DFT results

Task: estimate the PET-MAD-S 1.6 (machine-learned potential) result for Nb3N2 (R-3c, No. 167).
Answer: cell volume (hexagonal axes, 30 atoms) 374.9 Å³

Q: What does r2SCAN+rVV10 give for NiN2H6Br2 (C2/m, No. 12)?
A: The volume of the conventional unit cell (22 atoms) is 255.4 Å³ and the volume per atom is 11.61 Å³.

Task: estimate the SevenNet-l3i5 (machine-learned potential) result for AlScLa2O6 (P4/mbm, No. 127).
Answer: cell volume 245.6 Å³ and number of atoms in the cell 20

Task: estimate the r2SCAN+D3 result for 1T-TiTe2.
Answer: unit-cell volume 81.12 Å³ and number of atoms in the cell 3